{"formula": "Na4MoO5", "sg": "P-1", "xc": "DFT-PBE", "volume of the conventional unit cell [Å³]": 251.0, "number of atoms in the cell": 20, "volume per atom [Å³]": 12.55}
{"formula": "CaPdTe", "sg": "P-6m2", "xc": "DFT-r2SCAN", "volume of the conventional unit cell (3 atoms) [Å³]": 73.58}
{"formula": "PdAu2Zn2", "sg": "R-3m", "xc": "DFT-r2SCAN", "volume of the conventional unit cell (hexagonal axes) [Å³]": 231.8, "number of atoms in the cell": 15, "volume per atom [Å³]": 15.45}
{"formula": "CdZnGe4O10", "sg": "Amm2", "xc": "MACE-MPA-0 (machine-learned potential)", "volume of the conventional unit cell [Å³]": 377.9, "number of formula units Z": 2}
{"formula": "Sc2InB2N5", "sg": "P-1", "xc": "N12", "volume of the conventional unit cell [Å³]": 212.1, "number of atoms in the cell": 20}
{"formula": "Ba2MoO5", "sg": "I4mm", "xc": "DFT-PBEsol", "volume of the conventional unit cell (16 atoms) [Å³]": 287.1, "volume per atom [Å³]": 17.94}
{"formula": "Mg3AlB8", "sg": "P6/mmm", "xc": "OFR2", "volume of the conventional unit cell [Å³]": 111.0, "number of formula units Z": 1, "volume per atom [Å³]": 9.248}
{"formula": "Fe3AuC2", "sg": "P6/mmm", "xc": "DFT-PBE", "volume of the conventional unit cell (Z = 1) [Å³]": 61.74}
{"formula": "Hf3Ta5V4", "sg": "I4mm", "xc": "HSEsol", "volume of the conventional unit cell (24 atoms) [Å³]": 413.0, "volume per atom [Å³]": 17.21}
{"formula": "LiAg2PS4", "sg": "I-42m", "xc": "DFT-PBEsol", "volume of the conventional unit cell (Z = 2) [Å³]": 329.7, "volume per atom [Å³]": 20.60}
{"formula": "LaRh", "sg": "P63/mmc", "xc": "DFT-PBE", "volume of the conventional unit cell (4 atoms) [Å³]": 100.5}
{"formula": "GaAlN2", "sg": "R3m", "xc": "PBE+D3(BJ)", "volume of the conventional unit cell (hexagonal axes) [Å³]": 134.7, "number of formula units Z": 3}
{"formula": "HfAlC", "sg": "P3", "xc": "DFT-r2SCAN", "volume of the conventional unit cell (Z = 24) [Å³]": 1007}
{"formula": "Zn2Mo3O8", "sg": "P63mc", "xc": "revTPSS", "volume of the conventional unit cell [Å³]": 288.6, "number of atoms in the cell": 26}
{"formula": "GdFe3(BO3)4", "sg": "R32", "xc": "LAK", "volume of the conventional unit cell (hexagonal axes, 60 atoms) [Å³]": 613.8}
{"formula": "Y2Mo4O15", "sg": "P21/c", "xc": "r2SCAN+rVV10", "volume of the conventional unit cell [Å³]": 653.1, "number of formula units Z": 2}
{"formula": "Mo2RhNi", "sg": "I4/mmm", "xc": "DFT (LDA)", "volume of the conventional unit cell [Å³]": 106.6, "number of formula units Z": 2, "volume per atom [Å³]": 13.32}
{"formula": "GaB2F7", "sg": "P1", "xc": "r2SCAN+rVV10", "volume of the conventional unit cell (Z = 1) [Å³]": 131.7}
{"formula": "HfGeTe", "sg": "P4/nmm", "xc": "DFT-r2SCAN", "volume of the conventional unit cell [Å³]": 141.4, "number of atoms in the cell": 6, "volume per atom [Å³]": 23.57}
{"formula": "Ta2NbRu", "sg": "P4/mmm", "xc": "PET-OMAD-S (machine-learned potential)", "volume of the conventional unit cell [Å³]": 65.50, "number of formula units Z": 1}
{"formula": "Sr2Mg4AlSn3", "sg": "P-4m2", "xc": "DFT-r2SCAN", "volume of the conventional unit cell (Z = 1) [Å³]": 271.2}
{"formula": "Ti2CO6", "sg": "C222", "xc": "MACE-MPA-0 (machine-learned potential)", "volume of the conventional unit cell [Å³]": 273.4, "number of atoms in the cell": 18, "volume per atom [Å³]": 15.19}
{"formula": "TaAlCo4", "sg": "F-43m", "xc": "PET-OMat-S (machine-learned potential)", "volume of the conventional unit cell (Z = 4) [Å³]": 291.9, "volume per atom [Å³]": 12.16}
{"formula": "Na4MnPtS4", "sg": "Ibam", "xc": "DFT-r2SCAN", "volume of the conventional unit cell (40 atoms) [Å³]": 888.0}
{"formula": "FeAg8", "sg": "I4/mmm", "xc": "SevenNet-0 (machine-learned potential)", "volume of the conventional unit cell (Z = 2) [Å³]": 317.7}
{"formula": "BaNCSCl", "sg": "P21/m", "xc": "PET-OMAD-S (machine-learned potential)", "volume of the conventional unit cell (Z = 2) [Å³]": 226.3}
{"formula": "Ag2TeBr6", "sg": "R-3", "xc": "PET-MAD-S 1.6+D3(BJ) (machine-learned potential)", "volume of the conventional unit cell (hexagonal axes) [Å³]": 788.7, "number of atoms in the cell": 27}
{"formula": "MnCo3", "sg": "P4/mmm", "xc": "DFT-PBEsol", "volume of the conventional unit cell [Å³]": 43.88, "number of formula units Z": 1}
{"formula": "KNbTe2", "sg": "P63/mmc", "xc": "r2SCAN+rVV10", "volume of the conventional unit cell (Z = 2) [Å³]": 223.3}
{"formula": "Be8HfTa3", "sg": "Fmmm", "xc": "r2SCAN+SOC", "volume of the conventional unit cell [Å³]": 562.5, "number of formula units Z": 4}
{"formula": "rock-salt AlAs", "sg": "Fm-3m", "xc": "DFT-PBEsol", "volume of the conventional unit cell (8 atoms) [Å³]": 144.5, "volume per atom [Å³]": 18.06}
{"formula": "BN", "sg": "Fmm2", "xc": "r2SCAN+rVV10", "volume of the conventional unit cell (8 atoms) [Å³]": 71.08}